Simulation summary

Crystal, Space group, Functional, Result
AlTe (aluminum telluride), #194, rev-vdW-DF2, unit-cell volume (8 atoms) 251.3 Å³; volume per atom 31.41 Å³
Ba8PbGe3 (barium lead germanide), #6, r²SCAN+rVV10, unit-cell volume (12 atoms) 475.0 Å³; volume per atom 39.58 Å³
Lu3GaO6 (lutetium gallium oxide), #36, HSE06, unit-cell volume 504.8 Å³; number of formula units Z 4; volume per atom 12.62 Å³
TaMo7Ge4Si12, #123, r2SCAN, unit-cell volume 333.6 Å³; number of atoms in the cell 24
CsCu2P, I41/amd, PET-MAD-S 1.6 (machine-learned potential), unit-cell volume 474.2 Å³; number of atoms in the cell 16; volume per atom 29.64 Å³
GaOBr, #29, r²SCAN+rVV10, unit-cell volume (Z = 4) 253.2 Å³
YRhSe2S, Pnma, HSE06+D3, unit-cell volume 375.4 Å³; number of formula units Z 4; volume per atom 18.77 Å³
CsRbI2Cl12, R-3m, HSE06, unit-cell volume (hexagonal axes) 1640 Å³; number of atoms in the cell 48